Simulation summary

WRuB [C2/m]; r2SCAN meta-GGA; absorption of a small sphere in water (400 to 700 nm): 8.2 μm²/μm³; absorption of a small sphere in water (700 to 1350 nm): 4.4 μm²/μm³
Sc₂HfNi₄Ge₂Si₂ [Immm]; r2SCAN meta-GGA; absorption of a small sphere in water (400 to 700 nm): 14 μm²/μm³; absorption of a small sphere in water (700 to 1350 nm): 4.9 μm²/μm³
Nb₅SnB₂ [I4/mcm]; r2SCAN meta-GGA; absorption of a small sphere in water (400 to 700 nm): 12 μm²/μm³; absorption of a small sphere in water (700 to 1350 nm): 4.2 μm²/μm³
Y₂Cu₂Sn₃ [Cmcm]; r2SCAN meta-GGA; absorption of a small sphere in water (400 to 700 nm): 12 μm²/μm³; absorption of a small sphere in water (700 to 1350 nm): 4.9 μm²/μm³
Sc₃Ru₄Ga [P4/mmm]; r2SCAN meta-GGA; absorption of a small sphere in water (400 to 700 nm): 15 μm²/μm³; absorption of a small sphere in water (700 to 1350 nm): 8.2 μm²/μm³
Cu₅In [C2/m]; r2SCAN meta-GGA; absorption of a small sphere in water (400 to 700 nm): 27 μm²/μm³; absorption of a small sphere in water (700 to 1350 nm): 0.67 μm²/μm³
BaSr2Ga4 [Immm]; r2SCAN meta-GGA; absorption of a small sphere in water (400 to 700 nm): 18 μm²/μm³; absorption of a small sphere in water (700 to 1350 nm): 6.3 μm²/μm³
NbNi15Si4 [P4/mmm]; r2SCAN meta-GGA; absorption of a small sphere in water (400 to 700 nm): 14 μm²/μm³; absorption of a small sphere in water (700 to 1350 nm): 2.5 μm²/μm³